{"compound": "Ga2SiSe", "space_group": "I-42d", "system": "valence-band holes", "method": "r2SCAN+SOC", "highest power factor over relaxation time (300 K) [×10¹⁰ W/(m K² s)]": 17, "highest power factor over relaxation time (600 K) [×10¹⁰ W/(m K² s)]": 51, "highest power factor over relaxation time (900 K) [×10¹⁰ W/(m K² s)]": 85}
{"compound": "MnInCr2O6", "space_group": "P1", "method": "r2SCAN+U shifted to the HSE06 gap", "refractive index at 589 nm (at 57° from c)": 2.20, "refractive index at 589 nm (at 48° from c)": 2.34, "refractive index at 589 nm (at 28° from b)": 2.36}
{"compound": "W2RhIr", "space_group": "Pmm2", "system": "193Ir Mössbauer spectroscopy", "method": "r2SCAN meta-GGA", "isomer shift against Ir metal (Ir) [mm/s]": 1.04}
{"compound": "Hf5PdSb3", "space_group": "P63/mcm", "method": "r2SCAN meta-GGA", "states at the Fermi level per eV per atom of its element (Hf 5d)": 0.86, "states at the Fermi level per eV per atom of its element (Pd 4d)": 0.11, "states at the Fermi level per eV per atom of its element (Sb 5s)": 0.015, "states at the Fermi level per eV per atom of its element (Sb 5p)": 0.087}
{"compound": "GaSb4As5", "space_group": "Cm", "method": "HISS", "calculated smallest direct gap [eV]": 1.756, "hole mass (harmonic mean over directions) [m_e]": 0.656}
{"compound": "CdBr3", "space_group": "C2", "method": "r2SCAN meta-GGA", "remark": "doubtful: it relaxed to a cell whose proportions differ from the given one's by over 8%", "calculated band gap [eV]": 2.50}
{"compound": "HgYAuGa", "space_group": "F-43m", "method": "PET-OMat-S (machine-learned potential)", "lowest optical phonon at the zone centre (negative if imaginary) [cm⁻¹]": 76.63}
{"compound": "ZnSiAsP", "space_group": "Cc", "system": "at T = 600 K", "method": "r2SCAN meta-GGA", "median free path (heat carriers) [nm]": 170, "median speed (heat carriers) [km/s]": 3.2, "median lifetime (heat carriers) [ps]": 50}
{"compound": "Ta3Cr", "space_group": "Immm", "method": "HSE06 hybrid DFT", "density of states within about 0.2 eV of the Fermi level [states/eV per atom]": 0.677, "mean Fermi velocity [10⁵ m/s]": 5.031}
{"compound": "Ba4PtGa3", "space_group": "Pmm2", "method": "r2SCAN meta-GGA", "shear modulus [GPa]": 9.9, "Young's modulus [GPa]": 26.7, "Poisson ratio": 0.34, "density [g/cm³]": 5.88, "hydrostatic bulk modulus [GPa]": 27.9, "universal anisotropy index": 0.86}
{"compound": "rhombohedral BiFeO3", "system": "(0001) in-plane biaxial strain of -1%", "method": "r2SCAN meta-GGA", "lowest optical phonon at the zone centre (negative if imaginary) [cm⁻¹]": 85.06}
{"compound": "C10H16Cl2Si2", "space_group": "P21/c", "method": "r2SCAN+rVV10", "energy above hull [meV/atom]": 70, "cohesive energy [eV/atom]": 4.49, "density [g/cm³]": 1.33}